r2SCAN with spin-orbit coupling run on TaReSi (P-62m) finished: mean spin-splitting energy ⟨ΔE⟩ at E_F (r²SCAN) = 45 meV